tetragonal SrMoCO₂ [P4/mmm] by PET-OMAD-S (machine-learned potential) (remark: without LO-TO splitting) -> highest-frequency Γ mode without LO–TO splitting 615 cm^-1
delta′-dititanium nitride, -2% (100) biaxial strain by PET-OMAD-S (machine-learned potential) (remark: without LO-TO splitting) -> highest-frequency Γ mode without LO–TO splitting 707 cm^-1